First-principles data

Q: What does r2SCAN+U give for Cr5O12 [R32]?
A: The net moment per formula unit is 0.00 μB.

Task: estimate the r2SCAN+rVV10 result for BiCuInSe4 [P2_1/m, #11].
Answer: total spin moment 0.00 μB per formula unit

Q: What does r2SCAN give for Zr5S2 [C2/c, #15]?
A: The M_tot per f.u. is 0.00 μB.

Task: estimate the r2SCAN+rVV10 result for PbLaCuS3 [Pnma, #62].
Answer: total spin moment per formula unit 0.00 μB

Q: What does r2SCAN give for Ba2Mg4Pt2Cu7 [R-3m, #166]?
A: The net magnetic moment is 0.00 μB per formula unit.

Q: What does r2SCAN+U give for Sr2LaFe3O9 [P-3m1, #164]?
A: The total spin moment is 0.00 μB per formula unit.

Task: estimate the r2SCAN result for Hf2Zr3Co2 [C2/m, #12].
Answer: total spin moment 0.00 μB per formula unit

Task: estimate the LDA result for TiPt2Al4 [R-3m, #166].
Answer: total magnetic moment per formula unit 0.49 μB

Q: What does optB88-vdW give for Rb2MnCl5Br [I4mm, #107] (remark: other calculations of this phase find no net moment)?
A: The total spin moment is 3.00 μB/formula unit.

Task: estimate the r2SCAN result for PbZn2O4 [Cmmm, #65].
Answer: magnetic moment per formula unit 0.00 μB

Task: estimate the BEEF-vdW result for InMnOSe [P4/nmm, #129] (remark: another spin order may be lower).
Answer: total magnetic moment 3.83 μB/formula unit

Q: What does r2SCAN+rVV10 give for LiCNi3 [Pm-3m, #221]?
A: The magnetic moment is 0.89 μB per formula unit.

Task: estimate the r2SCAN result for Li2HfMoO4 [I-4m2, #119].
Answer: magnetic moment 1.77 μB/formula unit

Q: What does PBEsol+U+SOC give for EuFeGe3 [I4mm] (remark: another spin order may be lower)?
A: The magnetic moment is 6.81 μB/formula unit.

Task: estimate the r2SCAN result for MoZn4 [Im-3m, #229] (remark: another spin order may be lower).
Answer: magnetic moment per formula unit 2.09 μB

Task: estimate the r2SCAN+rVV10 result for TlYSe2 [R-3m, #166].
Answer: magnetic moment 0.00 μB/formula unit

Task: estimate the r2SCAN result for thortveitite-type Sc2Si2O7.
Answer: net magnetic moment 0.00 μB per formula unit

Q: What does r2SCAN give for Cu2ZnSnTe3Se [Cm, #8]?
A: The net moment is 0.00 μB/formula unit.

Task: estimate the r2SCAN result for BiV47N24 [Cm, #8].
Answer: magnetic moment per formula unit 0.00 μB

Q: What does r2SCANh give for LaTa3O9 [Pnma]?
A: The net magnetic moment is 0.00 μB per formula unit.

Task: estimate the r2SCAN result for Rh2Sn6Ge [P6_3/mmc, #194].
Answer: net magnetic moment 0.00 μB/formula unit

Q: What does r2SCAN give for Ti6Al2C [Fm-3m, #225]?
A: The net moment per formula unit is 2.24 μB.

Q: What does HSE06+D3(BJ) give for Mo3WReS9Te [Cm, #8] (remark: another spin order may be lower)?
A: The total spin moment is 0.89 μB per formula unit.

Q: What does r2SCAN give for Zr7Ta9C16 [P-1, #2]?
A: The magnetic moment is 0.00 μB/formula unit.